r²SCAN run on LaNiIn2 (space group Cmcm) finished: crystallographic density Dx = 7.80 g/cm³, decomposition energy (negative if stable) = 14 meV/atom, E_coh = 3.86 eV/atom, Fermi-level density of states = 0.60 per eV per atom